{"formula": "AlIn2Se3", "sg": "P1", "case": "free-standing 2D crystal, 1 monolayer", "xc": "r2SCAN+rVV10", "surface ionization potential [eV]": 6.22}
{"formula": "K3FeO4", "sg": "Pnma", "case": "(001) surface, ending in K2O over O, from the bulk band edges", "xc": "r2SCAN+U", "surface ionization potential [eV]": 2.95}
{"formula": "CaTlSCl", "case": "sheet", "xc": "hybrid DFT (HSE06)", "remark": "doubtful", "ionization potential [eV]": 7.60}
{"formula": "(110) LaNb3O9 surface", "sg": "C2/m", "case": "terminated by 2 O (out of NbO2) over O, Nb (out of NbO2), LaO, NbO2, O, NbO2, LaO, NbO2, O, NbO2 and O, from the bulk band edges", "xc": "hybrid DFT (HSE06)", "surface ionization potential [eV]": 7.70}
{"formula": "(11-20) Rb6HgSe4 surface", "sg": "P63mc", "case": "terminated by Rb over RbSe, from the bulk band edges", "xc": "hybrid DFT (HSE06)", "surface ionization potential [eV]": 3.22}
{"formula": "(10-10) KRhSe2 surface", "sg": "P-3m1", "case": "9.9 Å thick layer", "xc": "LAK", "surface ionization potential [eV]": 4.21}
{"formula": "Cu2CdSiSeS3", "sg": "Cm", "case": "(111) surface, ending in Cu over S, from the bulk band edges", "xc": "hybrid DFT (HSE06)", "surface ionization potential [eV]": 5.99}
{"formula": "C9H4MnN2O4", "sg": "P21/c", "case": "(001) surface, ending in H (out of CH2) over N (out of NH), C, H (out of NH), C, N, CH (out of CH2) and C, from the bulk band edges", "xc": "r2SCAN+rVV10", "surface ionization potential [eV]": 5.95}
{"formula": "LiPrO2", "sg": "P21/c", "case": "(001) surface, ending in O over LiPrO, from the bulk band edges", "xc": "DFT (r2SCAN)", "remark": "4f levels left out", "surface ionization potential [eV]": 5.37}
{"formula": "(010) Ge(SeO3)2 surface", "sg": "P21/c", "case": "terminated by O over O, Se, O and Ge, from the bulk band edges", "xc": "hybrid DFT (HSE06)", "surface ionization potential [eV]": 10.39}
{"formula": "Ba3CaPdO6", "sg": "R-3c", "case": "(02-21) surface, ending in O over BaCa, from the bulk band edges", "xc": "hybrid DFT (HSE06)", "surface ionization potential [eV]": 5.15}
{"formula": "(111) Li2BON surface", "sg": "Pmmn", "xc": "DFT (r2SCAN)", "surface ionization potential [eV]": 4.56}
{"formula": "(01-12) magnesium hafnate surface", "sg": "R-3", "case": "terminated by 2 O over MgHf, from the bulk band edges", "xc": "hybrid DFT (HSE06)", "surface ionization potential [eV]": 7.15}
{"formula": "(0001) Y6TeO12 surface", "sg": "R-3", "case": "terminated by 3 O over 3 O and 3 Y, from the bulk band edges", "xc": "DFT (r2SCAN)", "surface ionization potential [eV]": 6.51}
{"formula": "(001) sodium stannate surface", "sg": "C2/c", "case": "terminated by half a layer of Na over 3 O, from the bulk band edges", "xc": "DFT (r2SCAN)", "surface ionization potential [eV]": 2.88}
{"formula": "(11-20) SrCoRuO6 surface", "sg": "P312", "case": "terminated by half a layer of O over half a layer of O and O, from the bulk band edges", "xc": "hybrid DFT (HSE06)", "surface ionization potential [eV]": 6.55}